DFT-r2SCAN run on Hf₃GeB (Cmcm) finished: interband ε2 (3 eV) = 11, interband ε2 (5 eV) = 9.4
DFT-r2SCAN run on LaMnCuSi₂ (I-4m2) finished: interband ε2 (0.5 eV) = 12, interband ε2 (0.75 eV) = 19, interband ε2 (1 eV) = 19, interband ε2 (1.25 eV) = 20, interband ε2 (1.5 eV) = 20, interband ε2 (2 eV) = 20
DFT-r2SCAN run on Y6Al2ON (Fm-3m) finished: interband ε2 (0.5 eV) = 3.1, interband ε2 (0.75 eV) = 0.89, interband ε2 (1 eV) = 5.8, interband ε2 (1.25 eV) = 14, interband ε2 (1.5 eV) = 19, interband ε2 (2 eV) = 31
DFT-r2SCAN run on Eu3S4 (I-43d) finished: interband ε2 (3 eV) = 1.6, interband ε2 (5 eV) = 7.5
DFT-r2SCAN run on Ti2ReZn (P4/mmm) finished: interband ε2 (0.5 eV) = 47, interband ε2 (0.75 eV) = 22, interband ε2 (1 eV) = 15, interband ε2 (1.25 eV) = 22, interband ε2 (1.5 eV) = 25, interband ε2 (2 eV) = 20
DFT-r2SCAN run on CaZnSi (P6₃/mmc) finished: interband ε2 (3 eV) = 9.3, interband ε2 (5 eV) = 7.8
DFT-r2SCAN run on SrIr₆In₁₂ (R-3m) finished: interband ε2 (3 eV) = 11, interband ε2 (5 eV) = 7.9
DFT-r2SCAN run on Mg3AgSn2 (P4/mmm) finished: interband ε2 (0.5 eV) = 87, interband ε2 (0.75 eV) = 38, interband ε2 (1 eV) = 27, interband ε2 (1.25 eV) = 26, interband ε2 (1.5 eV) = 15, interband ε2 (2 eV) = 14
DFT-r2SCAN run on Mg6Rh5In (Immm) finished: interband ε2 (3 eV) = 7.7, interband ε2 (5 eV) = 5.3
DFT-r2SCAN run on Hf₆Zn₆O (Fd-3m) finished: interband ε2 (3 eV) = 12, interband ε2 (5 eV) = 7.3
DFT-r2SCAN run on Ti₆NbRh₅ (Immm) finished: interband ε2 (0.5 eV) = 67, interband ε2 (0.75 eV) = 49, interband ε2 (1 eV) = 46, interband ε2 (1.25 eV) = 46, interband ε2 (1.5 eV) = 43, interband ε2 (2 eV) = 30
DFT-r2SCAN run on CaPd3Cu2 (P6/mmm) finished: interband ε2 (0.5 eV) = 16, interband ε2 (0.75 eV) = 14, interband ε2 (1 eV) = 40, interband ε2 (1.25 eV) = 36, interband ε2 (1.5 eV) = 32, interband ε2 (2 eV) = 20